Simulation summary

1. cubic Ra2OsO6 in Fm-3m: r2SCAN me* 1.00 m0
2. monoclinic Rb3K2NaBr6 in C2/m: r2SCAN+rVV10 me* 0.38 m0
3. monoclinic Na2LiSe3 in Cm: PBEsol me* 0.42 m0
4. monoclinic RbBaPSe4 in P2_1/m: r2SCAN+rVV10 me* 0.83 m0
5. GeSc2Te4 in I-4m2: optB88-vdW (remark: doubtful: the gap is so narrow that the bands may be inverted) me* 0.40 m0
6. monoclinic Li6Br5Cl in C2/m: r2SCAN me* 0.39 m0
7. chalcopyrite AgGaS2 in I-42d: LDA me* 0.12 m0
8. orthorhombic C3H4BrN3O3Pb in Pna2_1: r2SCAN+rVV10 me* 8.30 m0
9. tetragonal TiGeO4 in I-4m2, under biaxial strain of -2.4% in the (001) plane: PBEsol (remark: doubtful) me* 1.06 m0
10. monoclinic Cd2HgZnS4 in Cm: WC me* 0.11 m0
11. triclinic C15H14Br2O4 in P-1: r2SCAN+rVV10 me* 17.00 m0